First-principles data

When a strontium fluoride (110)/silver(110) junction is calculated with r²SCAN+rVV10 (remark: this method missed its lab check), the static permittivity of the film along the normal is 6.40.
We ran r²SCAN+rVV10 on a tetragonal hafnium oxide (001) (distorted by relaxation)/zirconium nitride (100) junction (remark: this method missed its lab check) and found that its static permittivity of the film along the normal is 18.6.
When a Si2CN4(100)/tantalum(100) junction is calculated with r²SCAN+rVV10 (remark: this method missed its lab check), the static permittivity of the film along the normal is 5.13.